Simulation summary

| formula | symmetry | theory | result |
|---|---|---|---|
| Pt2GaCrO8 | Cmmm, #65 | DFT-r2SCAN | mean local plus induced spin moment per Cr atom 1.14 Bohr magnetons |
| Mg2Ni5GeB2 | P4/mbm | DFT-r2SCAN | bare conduction-electron plasma energy E_p 4.22 eV; smallest principal Drude plasma energy ħω_p 3.36 eV; lowest-energy plasmon 15.12 eV; plasmonic quality factor −ε_1/ε_2 at 633 nm 0.17; solar absorptance of an opaque sample 41 %; visible light transmittance of a 10 nm film 30 % |